Computed values

According to HSE06, the (010) Ba₃SrO₄ surface (Cmmm, orthorhombic) (outermost layer BaSrO₂, subsurface Ba₂O₂, from the bulk band edges) has a surface ionization potential of 4.06 eV.

According to r2SCAN with HSE06 band edges, Agᵢ in AgAlO₂ (Pna2₁, orthorhombic) (chemical potentials set by the host's decomposition products) has a formation energy (charge 0, Fermi level at VBM) of 2.79 eV.

According to r2SCAN+rVV10, La₄SiTe₃ (I4/mmm, tetragonal) has a total DOS at the Fermi energy calculated with SOC of 0.44 per eV per atom.

At the r2SCAN level, Sc₃Ir₂Pt (P4/mmm, tetragonal) shows a plasma energy of 5.42 eV, a square root of the mean-square Fermi velocity of 7.22 ×10⁵ m/s, a product of resistivity and mean free path of 13.0 ×10⁻¹⁶ Ω m², a lowest Drude plasma frequency of 4.07 eV, a largest principal value of ω_p of 7.42 eV and a ρ × λ (best axis) of 7.66 ×10⁻¹⁶ Ω m².

At the r2SCAN level, YRhZn11 (C2/m) shows a stiffness coefficient c46 of 0.3 GPa.

At the r2SCAN+rVV10 level, NdTbCl₃ (C2/m, monoclinic) shows a hole effective mass along [010] of 1.4 m₀, a m_h* (∥ a) of 1.5 m₀ and an out-of-plane hole effective mass (⊥ ab) of 32 m₀.

According to r2SCAN, CaPt₂ZnSi₂ (P-3m1, trigonal) has a Pt 5d electron count per atom (filled states) of 9.1, an E_F-referenced center of mass of the occupied Pt 5d partial DOS of -4.33 eV, a Zn 3d electron count per atom (filled states) of 10, an E_F-referenced center of mass of the occupied Zn 3d partial DOS of -8.06 eV, a Si 3p electron count per atom (filled states) of 3.3 and an E_F-referenced center of mass of the occupied Si 3p partial DOS of -4.04 eV.

At the r2SCAN level, LaPdAg4 (F-43m) shows an enthalpy of formation of -0.25 eV atom⁻¹.

At the r2SCAN level, Pd9Au2Bi4 (P-3m1) shows an average Bader charge of Pd of -0.20 e, an average Bader charge of Au of -0.36 e and an average Bader charge of Bi of 0.64 e.

At the r2SCAN level, Ta₃Rh₂Pt₃ (Immm, orthorhombic) shows an electric field gradient V_zz at Rh of 1.24 ×10²¹ V/m².

According to r2SCAN, Sr2Mg15Al2 (R-3m) has a K_0 of 36 GPa.

According to TASK, Al₂Te₃ (Cc, monoclinic) has a theoretical E_g^dir − E_g (TASK) of 0.07 eV.

At the r2SCAN level, Y(CN₂)F (Cmcm, orthorhombic) shows a nearest-neighbour bond length d(C–N) of 1.22 Å and a nearest-neighbour bond length d(Y–F) of 2.25 Å.

At the GW (G0W0@HSE06) level, Nb2Ru3Si2 (R3m) shows a theoretical E_g of 0.40 eV.

According to r2SCAN, Ni₅PtZn₂ (Cmmm, orthorhombic) has a g(E_F) of 0.63 per eV per atom.

At the r2SCAN level, Ag₂SiAs₂ (I-42d, tetragonal) shows an average volume per atom of 20.6 Å3/atom.

According to r2SCAN+rVV10, Si–Al–O–N glass (31.9 at.% Si, 7.5 at.% Al, 31.5 at.% O and 29.1 at.% N) (remark: a learned potential made the glass; this method failed its lab check; its conductivities tend to be low) has a vibrational thermal conductivity at 100 K in the Allen–Feldman model of 0.471 W/m·K, a vibrational thermal conductivity at 150 K in the Allen–Feldman model of 0.737 W/m·K, a vibrational thermal conductivity at 200 K in the Allen–Feldman model of 0.939 W/m·K, a vibrational thermal conductivity at 250 K in the Allen–Feldman model of 1.09 W/m·K, a vibrational thermal conductivity at 400 K in the Allen–Feldman model of 1.36 W/m·K and a vibrational thermal conductivity at 500 K in the Allen–Feldman model of 1.46 W/m·K.

At the r2SCAN level, Ti2CoNi (P4/mmm) shows an average volume per atom of 13.3 Å3/atom.

At the r2SCAN level, Nb₆VGa (Pm-3, cubic) shows a G of 70.2 GPa, a modulus of elasticity in tension of 185 GPa, a Poisson ratio (ν) of 0.32, a ρ_calc of 8.17 g/cm^3, an inverse volume compressibility of 172 GPa and a universal elastic anisotropy index of 0.11.

At the HSE06 level, the (001) Cs₂PdH₂ surface (Pnnm, orthorhombic) (13.6 Å slab) shows a height difference between the highest and lowest nuclei in the film of 11.06 Å and a smallest interatomic separation of 1.683 Å.

According to r2SCAN, Li2SiS3 (Cc) has a lattice parameter a of 6.486 Å, a b lattice parameter of 11.89 Å, a lattice constant c of 6.231 Å, a ρ_calc of 1.965 g/cm^3, an average nearest-neighbor distance ⟨d_NN⟩ of 2.202 Å and a ∠(a, c) of the conventional cell of 103.6 deg. When Li2SiS3 (equilibrium orthorhombic, Cmc21) is measured, the density is 1.97 g/cm³ (calculated from lattice parameters).

At the HSE06 level, neutral V_Te (site 2 of 2) in MgGa₂Se₂Te₂ (P1, triclinic) (35-atom supercell) shows a theoretical max. energy gap near E_F of 2.137 eV and a theoretical ε(lowest unoccupied) − ε(highest occupied) of 2.137 eV.

According to r2SCAN with spin–orbit coupling, hole carriers in PtAlTaO₆ (P4₂nm, tetragonal) has a thermopower at room temperature for a doping level of 1e+18 cm⁻³ of 756 uV/K, a thermopower at room temperature for a doping level of 1e+19 cm⁻³ of 557 uV/K, a thermopower at room temperature for a doping level of 1e+20 cm⁻³ of 358 uV/K and a thermopower at room temperature for a doping level of 1e+21 cm⁻³ of 156 uV/K.

According to r2SCAN+rVV10, RbSn₃As₃ (Pnma, orthorhombic) has an electron density-of-states effective mass of 0.62 m₀, a conduction-band effective DOS at room temperature of 1.2e+19 cm⁻³, an energy separation to the next conduction band of 0.00 eV, a hole effective mass m_h* of 0.55 m₀, a m_h* (DOS) of 0.95 m₀ and a valence band effective density of states N_v at room temperature of 2.3e+19 cm⁻³.